Computed values

| crystal | space group | functional | remark | result |
|---|---|---|---|---|
| In2SnTe | I-42d | r2SCAN+SOC | The undoped crystal's own electrons and holes change the coefficient by 10 μV/K or more up to 10¹⁹ per cm³ at 300 K, up to 10¹⁹ at 600 K and up to 10²⁰ at 900 K, and the second set's often at heavier doping and lower temperature too. Those values, of which some even have their sign reversed, hang on the gap, and on giving electrons and holes the same relaxation time. r2SCAN usually makes a gap too narrow. HSE06 gives these bands a gap of 0.19 eV | undoped thermopower at 300 K with ∇T along a -66 uV/K; undoped thermopower at 600 K with ∇T along a -68 uV/K; undoped thermopower at 900 K with ∇T along a -76 uV/K; c-axis Seebeck coefficient α$_{c}$ (undoped, T = 300 K) -68 uV/K; c-axis Seebeck coefficient α$_{c}$ (undoped, T = 600 K) -67 uV/K; c-axis Seebeck coefficient α$_{c}$ (undoped, T = 900 K) -72 uV/K |
| AgIn2SbTe2 | I-4m2 | HSE06+SOC | - | undoped thermopower at 300 K with ∇T along a -373 uV/K; undoped thermopower at 600 K with ∇T along a -190 uV/K; undoped thermopower at 900 K with ∇T along a -130 uV/K; c-axis Seebeck coefficient α$_{c}$ (undoped, T = 600 K) -192 uV/K; c-axis Seebeck coefficient α$_{c}$ (undoped, T = 900 K) -137 uV/K |
| Cu$_{2}$CdSiTe$_{2}$Se$_{2}$ | Fmm2 | r2SCAN+SOC | The undoped crystal's own electrons and holes change the coefficient by 10 μV/K or more up to 10¹⁸ per cm³ at 600 K and up to 10¹⁹ at 900 K, and the second set's often at heavier doping and lower temperature too. Those values, of which some even have their sign reversed, hang on the gap, and on giving electrons and holes the same relaxation time. r2SCAN usually makes a gap too narrow. HSE06 gives these bands a gap of 1.08 eV | c-axis Seebeck coefficient α$_{c}$ (undoped, T = 300 K) -580 uV/K; c-axis Seebeck coefficient α$_{c}$ (undoped, T = 600 K) -293 uV/K; c-axis Seebeck coefficient α$_{c}$ (undoped, T = 900 K) -216 uV/K |
| AgCd$_{2}$GaSe$_{4}$ | Pm | r2SCAN+SOC | The undoped crystal's own electrons and holes change the coefficient by 10 μV/K or more up to 10²⁰ per cm³ at 300 K, up to 10²⁰ at 600 K and up to 10²⁰ at 900 K, and the second set's often at heavier doping and lower temperature too. Those values, of which some even have their sign reversed, hang on the gap, and on giving electrons and holes the same relaxation time. r2SCAN usually makes a gap too narrow. HSE06 gives these bands a gap of 0.02 eV | intrinsic S at T = 300 K along the principal axis with the smallest σ -23 uV/K; intrinsic S at T = 600 K along the principal axis with the smallest σ -40 uV/K; intrinsic S at T = 900 K along the principal axis with the smallest σ -41 uV/K |
| Si2Te | Cmcm | r2SCAN+SOC | The undoped crystal's own electrons and holes change the coefficient by 10 μV/K or more up to 10²⁰ per cm³ at 300 K, up to 10²⁰ at 600 K and up to 10²⁰ at 900 K, and the second set's often at heavier doping and lower temperature too. Those values, of which some even have their sign reversed, hang on the overlap, and on giving electrons and holes the same relaxation time. r2SCAN can close a real gap. HSE06 gives these bands a gap of 0.05 eV | c-axis Seebeck coefficient α$_{c}$ (undoped, T = 300 K) -17 uV/K; c-axis Seebeck coefficient α$_{c}$ (undoped, T = 600 K) -96 uV/K; c-axis Seebeck coefficient α$_{c}$ (undoped, T = 900 K) -160 uV/K |
| Hg2P3Cl | C2/c | HSE06+SOC | - | intrinsic Seebeck coefficient along the direction of highest electrical conductivity at 900 K -229 uV/K; zero-doping Seebeck coefficient at 900 K in the second most conductive principal direction -415 uV/K; intrinsic S at T = 900 K along the principal axis with the smallest σ -248 uV/K |
| Ag2CdSiTe3S | Cm | r2SCAN+SOC | The undoped crystal's own electrons and holes change the coefficient by 10 μV/K or more up to 10¹⁹ per cm³ at 900 K, and the second set's often at heavier doping and lower temperature too. Those values hang on the gap, and on giving electrons and holes the same relaxation time. r2SCAN usually makes a gap too narrow. HSE06 gives these bands a gap of 1.13 eV | intrinsic Seebeck coefficient at 600 K -338 uV/K; intrinsic Seebeck coefficient at 900 K -236 uV/K |
| Ta$_{3}$SBr$_{7}$ | Cm | HSE06+SOC | - | intrinsic Seebeck coefficient along the direction of highest electrical conductivity at 900 K -698 uV/K; zero-doping Seebeck coefficient at 900 K in the second most conductive principal direction -401 uV/K; intrinsic S at T = 900 K along the principal axis with the smallest σ -90 uV/K |
| BaIn2Te4 | Cccm | HSE06+SOC | - | undoped thermopower at 900 K with ∇T along a -328 uV/K; intrinsic Seebeck coefficient along the b axis at 900 K -403 uV/K; c-axis Seebeck coefficient α$_{c}$ (undoped, T = 900 K) -568 uV/K |
| V$_{2}$MoO$_{8}$ | C2/m | r2SCAN+SOC | The undoped crystal's own electrons and holes change the coefficient by 10 μV/K or more up to 10²⁰ per cm³ at 300 K, up to 10²¹ at 600 K and up to 10²¹ at 900 K, and the second set's often at heavier doping and lower temperature too. Those values, of which some even have their sign reversed, hang on the gap, and on giving electrons and holes the same relaxation time. r2SCAN usually makes a gap too narrow | intrinsic Seebeck coefficient at 300 K -184 uV/K; intrinsic Seebeck coefficient at 600 K -106 uV/K; intrinsic Seebeck coefficient at 900 K -80 uV/K |
| Ca$_{4}$SbAsO | I4mm | r2SCAN+SOC | - | intrinsic Seebeck coefficient at 900 K -221 uV/K |
| AgCuIn$_{2}$Se$_{4}$ | I$\bar{4}$2m | r2SCAN+SOC | The undoped crystal's own electrons and holes change the coefficient by 10 μV/K or more up to 10¹⁹ per cm³ at 300 K, up to 10²⁰ at 600 K and up to 10²⁰ at 900 K, and the second set's often at heavier doping and lower temperature too. Those values, of which some even have their sign reversed, hang on the gap, and on giving electrons and holes the same relaxation time. r2SCAN usually makes a gap too narrow. HSE06 gives these bands a gap of 0.59 eV | undoped thermopower at 300 K with ∇T along a -72 uV/K; undoped thermopower at 600 K with ∇T along a -58 uV/K; undoped thermopower at 900 K with ∇T along a -51 uV/K; c-axis Seebeck coefficient α$_{c}$ (undoped, T = 300 K) -83 uV/K; c-axis Seebeck coefficient α$_{c}$ (undoped, T = 600 K) -71 uV/K; c-axis Seebeck coefficient α$_{c}$ (undoped, T = 900 K) -66 uV/K |
| HgZnS2 | I-42d | r2SCAN+SOC | The undoped crystal's own electrons and holes change the coefficient by 10 μV/K or more up to 10¹⁸ per cm³ at 900 K, and the second set's often at heavier doping and lower temperature too. Those values hang on the gap, and on giving electrons and holes the same relaxation time. r2SCAN usually makes a gap too narrow. HSE06 gives these bands a gap of 1.62 eV | intrinsic Seebeck coefficient at 600 K -570 uV/K; intrinsic Seebeck coefficient at 900 K -359 uV/K |
| MgHfPt$_{2}$Sb$_{2}$ | I$\bar{4}$2d | r2SCAN+SOC | The undoped crystal's own electrons and holes change the coefficient by 10 μV/K or more up to 10¹⁹ per cm³ at 300 K, up to 10¹⁹ at 600 K and up to 10²⁰ at 900 K, and the second set's often at heavier doping and lower temperature too. Those values hang on the gap, and on giving electrons and holes the same relaxation time. HSE06 gives these bands a gap of 0.07 eV | intrinsic Seebeck coefficient at 300 K -27 uV/K; intrinsic Seebeck coefficient at 600 K 5 uV/K; intrinsic Seebeck coefficient at 900 K 30 uV/K |
| tetragonal WO3 | P4/ncc | r2SCAN+SOC | The undoped crystal's own electrons and holes change the coefficient by 10 μV/K or more up to 10¹⁸ per cm³ at 900 K, and the second set's often at heavier doping and lower temperature too. Those values hang on the gap, and on giving electrons and holes the same relaxation time. r2SCAN usually makes a gap too narrow. HSE06 gives these bands a gap of 2.33 eV | undoped thermopower at 900 K with ∇T along a -748 uV/K; c-axis Seebeck coefficient α$_{c}$ (undoped, T = 900 K) 1131 uV/K |
| Tl$_{2}$ZrS$_{3}$ | P2$_{1}$/m | r2SCAN+SOC | The undoped crystal's own electrons and holes change the coefficient by 10 μV/K or more up to 10¹⁸ per cm³ at 900 K, and the second set's often at heavier doping and lower temperature too. Those values hang on the gap, and on giving electrons and holes the same relaxation time. r2SCAN usually makes a gap too narrow. HSE06 gives these bands a gap of 1.31 eV | intrinsic Seebeck coefficient along the direction of highest electrical conductivity at 600 K 845 uV/K; intrinsic Seebeck coefficient along the direction of highest electrical conductivity at 900 K 590 uV/K; zero-doping Seebeck coefficient at 600 K in the second most conductive principal direction -438 uV/K; zero-doping Seebeck coefficient at 900 K in the second most conductive principal direction -314 uV/K; intrinsic S at T = 600 K along the principal axis with the smallest σ 481 uV/K; intrinsic S at T = 900 K along the principal axis with the smallest σ 347 uV/K |
| CdZnSe$_{2}$ | P$\bar{4}$m2 | HSE06+SOC | - | intrinsic Seebeck coefficient at 900 K -697 uV/K |
| rhombohedral cesium germanium tribromide | - | r2SCAN+SOC | - | intrinsic Seebeck coefficient at 600 K 384 uV/K; intrinsic Seebeck coefficient at 900 K 205 uV/K |
| Ca$_{2}$CdAs$_{2}$ | Cmc2$_{1}$ | HSE06+SOC | - | intrinsic Seebeck coefficient at 900 K -396 uV/K |
| TmNiSb | F$\bar{4}$3m | HSE06 hybrid DFT | - | intrinsic Seebeck coefficient at 300 K 226 uV/K; intrinsic Seebeck coefficient at 600 K 98 uV/K; intrinsic Seebeck coefficient at 900 K 55 uV/K |
| Ag$_{2}$Sc$_{2}$ZrS$_{6}$ | P$\bar{3}$1m | r2SCAN+SOC | The undoped crystal's own electrons and holes change the coefficient by 10 μV/K or more up to 10¹⁸ per cm³ at 900 K, and the second set's often at heavier doping and lower temperature too. Those values hang on the gap, and on giving electrons and holes the same relaxation time. r2SCAN usually makes a gap too narrow. HSE06 gives these bands a gap of 1.69 eV | undoped thermopower at 600 K with ∇T along a -132 uV/K; undoped thermopower at 900 K with ∇T along a -77 uV/K; c-axis Seebeck coefficient α$_{c}$ (undoped, T = 600 K) 528 uV/K; c-axis Seebeck coefficient α$_{c}$ (undoped, T = 900 K) 425 uV/K |
| copper germanium sulfide | Imm2 | r2SCAN+SOC | The undoped crystal's own electrons and holes change the coefficient by 10 μV/K or more up to 10²⁰ per cm³ at 300 K, up to 10²⁰ at 600 K and up to 10²¹ at 900 K, and the second set's often at heavier doping and lower temperature too. Those values, of which some even have their sign reversed, hang on the overlap, and on giving electrons and holes the same relaxation time. r2SCAN can close a real gap. HSE06 gives these bands a gap of 0.65 eV | undoped thermopower at 300 K with ∇T along a 23 uV/K; undoped thermopower at 600 K with ∇T along a -32 uV/K; undoped thermopower at 900 K with ∇T along a -60 uV/K; intrinsic Seebeck coefficient along the b axis at 300 K -149 uV/K; intrinsic Seebeck coefficient along the b axis at 600 K -150 uV/K; intrinsic Seebeck coefficient along the b axis at 900 K -118 uV/K |
| Mg$_{2}$Ge$_{2}$As$_{3}$P | C2 | r2SCAN+SOC | - | intrinsic Seebeck coefficient at 900 K -160 uV/K |
| Ba$_{2}$CaGa$_{2}$As$_{4}$ | C2/m | r2SCAN+SOC | The undoped crystal's own electrons and holes change the coefficient by 10 μV/K or more up to 10¹⁸ per cm³ at 300 K, up to 10²⁰ at 600 K and up to 10²⁰ at 900 K, and the second set's often at heavier doping and lower temperature too. Those values, of which some even have their sign reversed, hang on the gap, and on giving electrons and holes the same relaxation time. r2SCAN usually makes a gap too narrow. HSE06 gives these bands a gap of 0.52 eV | intrinsic S at T = 300 K along the principal axis with the smallest σ -76 uV/K; intrinsic S at T = 600 K along the principal axis with the smallest σ -72 uV/K; intrinsic S at T = 900 K along the principal axis with the smallest σ -45 uV/K |